* Pt2AlCrO8 in Immm, no. 71: r2SCAN nearest-neighbour bond length d(Al–O) 1.89 Å, nearest-neighbour bond length d(Cr–O) 1.89 Å, nearest-neighbour bond length d(Pt–O) 1.97 Å
* Sr3ZnTc2O9 in P-3m1, no. 164: r2SCAN electric field gradient (EFG) Vzz at zinc nuclei -0.90 ×10²¹ V/m², electric field gradient asymmetry η at the zinc nucleus 0.11, magnitude of the Zn quadrupole coupling constant 2.66 MHz, highest Zn NQR frequency 0.797 MHz, electric field gradient (EFG) Vzz at technetium nuclei 4.47 ×10²¹ V/m², electric field gradient asymmetry η at the technetium nucleus 0.08
* YMgCrS4 in Imma, no. 74: r2SCAN C44 35.1 GPa, C55 37.3 GPa, C66 17.6 GPa
* Sc3CuAl3Ge2 in P-62m, no. 189: r2SCAN reflectance at 450 nm 51 %, reflectance at 550 nm 55 %, reflectance at 633 nm 56 %, reflectance at 650 nm 56 %
* α-Ga2O3(0001)–TaB2 interface: r2SCAN with HSE06 band edges (remark: this method failed its lab check) n-type Schottky barrier 0.64 eV, p-type Schottky barrier 3.98 eV
* Li2Sr3 in P42/mnm, no. 136: r2SCAN electric field gradient (EFG) Vzz at lithium nuclei 0.01 ×10²¹ V/m²
* HoRh6Ge4 in P-6m2, no. 187: r2SCAN holmium 5d occupation number per atom 2.0, holmium 5d band centre (filled states only, Fermi level at zero) -3.00 eV, rhodium 4d occupation number per atom 8.4, rhodium 4d band centre (filled states only, Fermi level at zero) -2.70 eV, germanium 4s occupation number per atom 1.3, germanium 4s band centre (filled states only, Fermi level at zero) -9.52 eV
* 2H-MoSeS in P63mc, no. 186, S self-interstitial (S_i), under the most favorable growth conditions for the defect: r2SCAN+rVV10 with HSE06 band edges (remark: further charges may be stable) defect formation energy ΔHD,q (q = 0, EF = EV) 3.45 eV, defect formation energy ΔHD,q (q = -1, EF = EV) 5.03 eV, defect formation energy ΔHD,q (q = -2, EF = EV) 5.99 eV